Q: What does HSE12 give for Ta2Co3Cu (space group R-3m)?
A: The calculated energy gap is 0.00 eV.

Task: estimate the r²SCAN result for Ta3GeC (space group Cmcm).
Answer: carbon 2p occupation number per atom 3.3 and occupied C 2p band center relative to the Fermi level -5.01 eV

Q: What does r²SCAN give for Zr2VMn3 (space group R-3m)?
A: The mean atomic volume is 16.7 Å³ per atom.

Q: What does r²SCAN+rVV10 shifted to the HSE06 gap give for TiP2S6 (space group Fdd2)?
A: The calculated blueshift of the absorption onset from the bandgap is 0.03 eV, the direct absorption edge (α = 10 μm⁻¹) is 2.42 eV, the linear absorption coefficient (direct transitions, 589 nm) is 0.00 per μm and the η_max of an ideal 0.5 μm thick solar cell (direct transitions only) is 15.0 %.

Q: What does r²SCAN give for Zr4MoC4 (space group I4/m)?
A: The B0 is 204 GPa.

Task: estimate the r²SCAN result for GeSn4C (space group Cm) (at 4.5 GPa).
Answer: DOS within ~0.2 eV of EF 0.115 states/eV per atom

Task: estimate the r²SCAN+U result for Cu3MgFe4O12 (space group Im-3).
Answer: nearest-neighbour bond length d(Cu–O) 1.86 Å, nearest-neighbour bond length d(Fe–O) 1.97 Å and nearest-neighbour bond length d(Mg–O) 2.57 Å

Q: What does mBEEF give for Sr2PtAgN (space group P4/mmm)?
A: The E_f is -0.57 eV per atom.